First-principles data

- BeCdGe2P4 (space group I-4): HSE06 computed least direct gap 2.01 eV, computed band gap with spin-orbit coupling 1.68 eV, density 4.08 g/cm³, energy above competing phases 46 meV/atom
- silver chromium fluoride (AgCrF6) (space group P-1): HSE06 computed least direct gap 2.56 eV
- Ag2Zn2TeO6 (space group C2/m): r²SCAN computed least direct gap 1.23 eV, computed band gap with spin-orbit coupling 1.10 eV
- CrTi3V2(PO4)6 (space group R3): HSE06 computed least direct gap 1.63 eV
- rubidium antimonide (RbSb) (space group P212121), on the r2SCAN+rVV10 structure: G0W0 from HSE06 computed least direct gap 1.56 eV [experiment: band gap = 0.88 eV]
- francium radium nickel fluoride (FrRa2Ni2F9) (space group R3m): HSE06 computed least direct gap 6.35 eV, computed band gap with spin-orbit coupling 6.07 eV
- Y2AgAuO4 (space group P-6m2): HSE06 computed least direct gap 3.68 eV, computed band gap with spin-orbit coupling 3.25 eV
- rubidium lithium cadmium oxide (RbLiCdO2) (space group C2/m): HSE06 computed least direct gap 2.86 eV